PBE gives CoCuAl3 in P3m1 an average volume per atom of 14.2 Å3/atom. PBE gives YTaO3(TeO3) in P21/m a ΔHf of -2.42 eV atom⁻¹.